Calculated properties

formula & symmetry & case & theory & remark & result \\
\hline
Sc3InN (111) [Pm-3m]/6H SiC (0001)B interface & - & - & r2SCAN+rVV10 & this method failed a lab check: work of separation & work of separation W_sep 4.65 J m-2 \\
LiNbO3-type PbZnO3 & R3c & at 300 K & r²SCAN & - & 50% thermal conductivity accumulation frequency 48 cm-1; 90% thermal conductivity accumulation frequency 148 cm-1 \\